Calculated properties

| Compound | Space group | Theory | Result | lab value |
|---|---|---|---|---|
| NdMnReO₆ | P2₁, No. 4 | r²SCAN | ρ_calc 6.83 g/cc; energy relative to competing phases 26 meV per atom | - |
| Th₂H(NH₂)N₂ | Cm, No. 8 | r2SCAN+rVV10 | ρ_calc 8.49 g/cc; cohesive energy E_c 5.38 eV per atom | - |
| ilmenite CdTiO3 | R-3 | r²SCAN | ρ_calc 5.85 g/cc; energy relative to competing phases -27 meV per atom; cohesive energy E_c 5.40 eV per atom | density 5.8 g/cm³ (ilmenite) |
| HgCd | P4/mmm, No. 123 | r²SCAN | ρ_calc 11.23 g/cc; energy relative to competing phases 15 meV per atom; cohesive energy E_c 0.75 eV per atom; DOS at E_F 0.30 per eV per atom | - |
| SrCaPb | P4/nmm | r²SCAN | ρ_calc 4.65 g/cc; energy relative to competing phases 75 meV per atom; cohesive energy E_c 2.92 eV per atom | - |
| Li₆BaAu | R3̄m, No. 166 | r²SCAN | ρ_calc 3.25 g/cc; energy relative to competing phases 52 meV per atom; cohesive energy E_c 2.02 eV per atom; DOS at E_F 0.46 per eV per atom | - |
| Mn₃AlC | Pm3̄m, No. 221 | r²SCAN | ρ_calc 5.46 g/cc; cohesive energy E_c 4.36 eV per atom; DOS at E_F 0.515 per eV per atom | - |
| KAuPo | I4̄m2, No. 119 | r2SCAN+rVV10 | ρ_calc 7.51 g/cc; energy relative to competing phases 140 meV per atom; cohesive energy E_c 2.84 eV per atom; DOS at E_F 0.11 per eV per atom | - |